First-principles data

| compound | symmetry | functional | result |
|---|---|---|---|
| Ti4C2N | C2/m | DFT-r2SCAN | unit cell volume (14 atoms) 158.3 Å³ |
| monoclinic ScIn2AlN4 | Pm | DFT (LDA) | unit cell volume 108.0 Å³; number of atoms in the cell 8; volume per atom 13.50 Å³ |
| tetragonal Ca2CdZnO4 | P4/mmm | DFT-PBEsol | unit cell volume 99.87 Å³; number of atoms in the cell 8 |
| orthorhombic BaSr2Hg4 | Immm | PET-OMat-S (machine-learned potential) | unit cell volume (14 atoms) 485.0 Å³ |
| ZrTiIr | Imma | DFT-PBEsol | unit cell volume (Z = 4) 204.6 Å³ |
| sulvanite-type copper vanadium telluride | - | DFT-r2SCAN | unit cell volume 205.9 Å³; number of formula units Z 1 |
| cubic V2CrMn | Fm-3m | MACE-MPA-0 (machine-learned potential) | unit cell volume (Z = 4) 195.3 Å³ |
| cubic strontium hafnate | Pm-3m | DFT-r2SCAN | unit cell volume 69.21 Å³; number of atoms in the cell 5 |